r2SCAN run on Sr2RhPd4Sb3 [P-4m2] finished: N(E_F) = 0.70 per eV per atom
r2SCAN run on Pu2H2TeSe [P-3m1] finished: N(E_F) = 0.35 per eV per atom
r2SCAN run on NbRuAu [Cmcm] finished: N(E_F) = 0.42 per eV per atom
r2SCAN run on Au2GaSn8 [C2/m] finished: N(E_F) = 0.40 per eV per atom
r2SCAN run on CaLaGe3 [Cmcm] finished: N(E_F) = 0.37 per eV per atom
r2SCAN run on Cu3Au [Pmmn] finished: N(E_F) = 0.29 per eV per atom
r2SCAN run on SrRh6Se8 [R-3] finished: N(E_F) = 0.45 per eV per atom
r2SCAN run on MnFe2InC [C2/m] finished: N(E_F) = 0.38 per eV per atom
r2SCAN run on LaPdPtGa2 [P4/nmm] finished: N(E_F) = 0.60 per eV per atom
r2SCAN run on La4Ni2Ga5 [P2/m] finished: N(E_F) = 0.85 per eV per atom
r2SCAN run on Mg2RhZn6 [P42/mnm] finished: N(E_F) = 0.24 per eV per atom
r2SCAN run on SrPt2Zn2 [P4/nmm] finished: N(E_F) = 0.31 per eV per atom